Calculations on trigonal TiGeS2Se2 [P-3m1] with rVV10 yield a lowest optical phonon at the zone centre (negative if imaginary) of 25.35 cm⁻¹.

With r²SCAN, we obtain for tetragonal Ca2MgSi2 [P4/mbm] a permittivity at 633 nm (ε1) of 3.3 and a permittivity at 633 nm (ε2) of 8.7.

Calculations on a (100)-oriented surface of monoclinic CASN (CaAlSiN3) [P21] (thickness t = 9.8 Å) with HSE06 yield a surface ionization energy of 4.4 eV.

With r²SCAN, we obtain for hexagonal Ta2Fe3Cu [P63/mmc] a volume of 13 Å³ per atom.

With r²SCAN, we obtain for hexagonal Ba5V3O12F [P63/m] an energy above hull of 0.0 meV/atom, a cohesive energy of 6.04 eV/atom and a density of 4.69 g/cm³.

With r²SCAN, we obtain for Ni3Ti-type TiPt3 a plasma frequency of 1.55 eV, a rms Fermi velocity of 2.74 ×10⁵ m/s, a resistivity times mean free path of 72.1 ×10⁻¹⁶ Ω m², a lowest plasma frequency of 1.37 eV, a highest plasma frequency of 1.84 eV and a resistivity times mean free path along best axis of 50.1 ×10⁻¹⁶ Ω m².

Calculations on triclinic FeVO4·H2O [P-1] with HSE06 yield a theoretical band gap of 3.7 eV.

With r²SCAN, we obtain for SrVO3Cl [Pnma] a quadrupole coupling size (V) of 2.33 MHz, a highest NQR line (V) of 0.470 MHz, a field gradient Vzz (Cl) of -1.11 ×10²¹ V/m², a field gradient's asymmetry (Cl) of 0.43, a quadrupole coupling size (Cl) of 2.19 MHz and a highest NQR line (Cl) of 1.13 MHz.